Computed values

compound, space group, method, result
Al3NPSb, "Cm, monoclinic", PET-MAD-S 1.6 (machine-learned potential), cell volume 221.5 Å³; number of formula units Z 2
nickel(III) fluoride (NiF3), "Pm-3m, cubic", r²SCAN, unit cell volume 50.65 Å³; number of formula units Z 1
MgAl3ON3, "Pmn21, orthorhombic", HSE06, unit cell volume (Z = 2) 173.1 Å³
ordered YIn0.5Al0.5, "Amm2, orthorhombic", PBEsol, unit cell volume (8 atoms) 208.0 Å³
W4Mo3, "R-3m, rhombohedral", r²SCAN+D3(BJ)+SOC, unit cell volume (hexagonal axes) 327.9 Å³; number of atoms in the cell 21
Na5VO4(SO4), "Pc, monoclinic", r²SCAN, unit cell volume 881.4 Å³; number of formula units Z 4
IrWO5, "Amm2, orthorhombic", CHGNet 0.3.0 (machine-learned potential), cell volume V 192.3 Å³; number of atoms in the cell 14
Li7ONTe, Ima2, r²SCAN, volume of the conventional unit cell 495.2 Å³; number of formula units Z 4
InAlGaN3, "Cm, monoclinic", PBE, cell volume V (Z = 4) 304.7 Å³
ZrMoC2, "P63/mmc, hexagonal", PBEsol, cell volume (Z = 2) 89.44 Å³; volume per atom 11.18 Å³
Gd2W4O15, "P21/c, monoclinic", r²SCAN, unit cell volume 686.3 Å³; number of formula units Z 2
Pd3Cd, "Pm-3m, cubic", PET-MAD-S 1.6 (machine-learned potential), conventional cell volume (4 atoms) 63.30 Å³
TaVN2, "P-6m2, hexagonal", PBEsol, unit-cell volume 38.38 Å³; number of atoms in the cell 4
Ta2MoCN2, "Pm, monoclinic", vdW-DF, unit-cell volume 71.00 Å³; number of atoms in the cell 6
KCaAs, "P4/nmm, tetragonal", r²SCAN, unit-cell volume (Z = 2) 199.8 Å³
ordered Cd0.75Hg0.25S, "P3m1, trigonal", PBEsol, unit cell volume (8 atoms) 198.9 Å³